r2SCAN+U and HSE06 predicts that tetragonal NiFeGaO4 (P4122, #91) has an electronic permittivity of 4.47, an ionic permittivity of 7.11, a refractive index of 2.11, a birefringence of 0.009, a reflectance below the gap of 0.128 and an electronic polarisability of 9.24 Å³ per formula unit.
r2SCAN predicts that LiSnF5 (C2/c) has a volume of 14 Å³ per atom.
r2SCAN+rVV10 gives the RuO2(110)/ErAs(100) interface a work of separation of 1.95 J/m², a shortest distance across of 2.04 Å and a contact potential of 1.44 eV.
HISS gives tetragonal Zr8Cu2FeNi (P422, #89) a density of states within about 0.4 eV of the Fermi level of 0.715 states/eV per atom and an energy of mixing from Zr4CuNi and Zr4CuFe in the I422 structure of 4.381 meV/atom.
r2SCAN predicts that rhombohedral Hf5N4 (R-3m, #166) has a volume of 13 Å³ per atom.
r2SCAN predicts that monoclinic Cs2Au2Tl (C2/c, #15) has a states at the Fermi level per eV per atom of its element (Au 5d) of 0.035, a states at the Fermi level per eV per atom of its element (Tl 6s) of 0.024 and a states at the Fermi level per eV per atom of its element (Tl 6p) of 1.03.
r2SCAN+rVV10 predicts that Cs(O2)4 (Immm) has a volume of 15 Å³ per atom.
r2SCAN+rVV10 predicts that Nb0.39Si0.37Ge0.24O2.195 glass (remark: a learned potential made the glass; the cells have voids) has a harmonic heat capacity (100 K) of 0.223 J/(g K), a harmonic heat capacity (150 K) of 0.332 J/(g K), a harmonic heat capacity (200 K) of 0.418 J/(g K), a harmonic heat capacity (250 K) of 0.488 J/(g K), a harmonic heat capacity (300 K) of 0.543 J/(g K) and a harmonic heat capacity (400 K) of 0.623 J/(g K).
PET-MAD-S 1.6 (machine-learned potential) gives orthorhombic AgCu2In (Ama2, #40) a lowest optical phonon at the zone centre (negative if imaginary) of 60.53 cm⁻¹.
r2SCAN gives Fe2BeSi3 (P-3m1) an energy of formation of 0.0 eV per atom.
Boltzmann equation in the hybrid HSE06 predicts that monoclinic Y2FeCrO6 (P21/c, #14) (temperature: 300) (remark: without scattering by spins) has a mean lattice thermal conductivity at 300 K by the Boltzmann equation in HSE06 of 6.32 W/(m K), a lattice thermal conductivity in its worst direction at 300 K by the Boltzmann equation in HSE06 of 6.15 W/(m K) and a ratio of the best direction's lattice thermal conductivity to the worst's at 300 K by the Boltzmann equation in HSE06 of 1.07.
r2SCAN predicts that tetragonal TaAu8 (I4/mmm, #139) has a states at the Fermi level per eV per atom of its element (Ta 5d) of 1.24 and a states at the Fermi level per eV per atom of its element (Au 5d) of 0.093.
HSE06 gives the (010) face of orthorhombic SmBr3 (Cmcm, #63) (outermost layer Br, subsurface 2 Br, from the bulk band edges) (remark: 4f levels left out) a surface electron affinity of 3.8 eV.
HSE06 + spin-orbit coupling predicts that a Ga0.6875Al0.3125N/AlN heterostructure on a (0001) AlN substrate (remark: this method failed a lab check: barrier for holes) has a hole barrier from the first layer into the second of 0.607 eV.
r2SCAN predicts that InGaO3 II has a shear modulus of 83.0 GPa, a Young's modulus of 218 GPa, a Poisson ratio of 0.32, a density of 6.71 g/cm³, a hydrostatic bulk modulus of 198 GPa and a universal anisotropy index of 0.16.
r2SCAN+rVV10 gives monoclinic La6Ge2Te3S (C2/m, #12) a states at the Fermi level per eV per atom of its element (S 3p) of 0.032.